Computed values

CaNiIn2 in Cmcm was studied in DFT-r2SCAN, where its L* equals 77, its a* value equals -1, its CIE 1976 b* coordinate equals -3 and its CIELAB chroma C* equals 3. Within DFT-r2SCAN, tetragonal Ni2BaSbAs in I4mm, tetragonal is found to have a L* of 66, an a* value of 2, a CIE 1976 b* coordinate of 9 and a CIELAB chroma C* of 9. Within DFT-r2SCAN, tetragonal MgThSi2 in I41/amd, tetragonal is found to have a L* of 79, an a* value of 1, a CIE 1976 b* coordinate of 3 and a CIELAB chroma C* of 3. tetragonal ZnAu5Ag2 in I4/mmm, tetragonal was studied in DFT-r2SCAN, where its L* equals 91, its a* value equals -2, its CIE 1976 b* coordinate equals 31 and its CIELAB chroma C* equals 31. tetragonal Au2AgCuMg2Sc2 in P-4m2, tetragonal was studied in DFT-r2SCAN, where its L* equals 76, its a* value equals 2, its CIE 1976 b* coordinate equals 10 and its CIELAB chroma C* equals 10. Within DFT-r2SCAN, tetragonal Ru5NiV4 in P4/mmm, tetragonal is found to have a L* of 83, an a* value of 0.00, a CIE 1976 b* coordinate of -2 and a CIELAB chroma C* of 2. monoclinic Y4COS2 in P2/m, monoclinic was studied in DFT-r2SCAN, where its L* equals 50, its a* value equals 5, its CIE 1976 b* coordinate equals -7 and its CIELAB chroma C* equals 8. hexagonal Fe3MnSc2 in P63/mmc, hexagonal was studied in DFT-r2SCAN, where its L* equals 79, its a* value equals 1, its CIE 1976 b* coordinate equals 0.00 and its CIELAB chroma C* equals 1.